Formula & Symmetry & Method & Result \\
\hline
CsAgHgSe$_{2}$ (cesium silver mercury selenide) & I-4m2 & DFT-HSE06 & cell volume (10 atoms) 298.5 Å³; volume per atom 29.85 Å³ \\
ZrHf$_{2}$S$_{6}$ (zirconium hafnium sulfide) & P-31m & rev-vdW-DF2 & cell volume 198.9 Å³; number of atoms in the cell 9 \\
Ni5Be4P & R-3m & DFT-r2SCAN & cell volume (hexagonal axes, 30 atoms) 273.0 Å³; volume per atom 9.100 Å³ \\
β-ThSiO$_{4}$ & - & DFT-r2SCAN & cell volume 298.6 Å³; number of formula units Z 4 \\
HgAl4 & R-3m & DFT-r2SCAN & cell volume (hexagonal axes, Z = 6) 534.9 Å³ \\
ordered Si$_{0.5}$Sn$_{0.5}$ & Pm & PET-OMat-S (machine-learned potential) & cell volume 222.2 Å³; number of atoms in the cell 8 \\
Ta$_{3}$MoC$_{4}$ (tantalum molybdenum carbide) & Pm-3m & DFT-PBE & cell volume 88.32 Å³; number of formula units Z 1 \\
CrSiTe3 & R-3 & MACE-MPA-0+D3(BJ) (machine-learned potential) & cell volume (hexagonal axes, 30 atoms) 802.8 Å³ \\
ZrSi (zirconium silicide) & Pm-3m & WC & cell volume (2 atoms) 35.64 Å³; volume per atom 17.82 Å³ \\
Mo-Co-Pt compound MoCoPt$_{2}$ & P4/mmm & DFT-r2SCAN & cell volume 57.08 Å³; number of atoms in the cell 4; volume per atom 14.27 Å³ \\
ordered Ba$_{0.5}$Sr$_{0.5}$ & Pm-3m & DFT-PBE & cell volume (2 atoms) 118.1 Å³ \\
rock-salt PbTe & Fm-3m & vdW-DF-cx & cell volume (Z = 4) 275.0 Å³ \\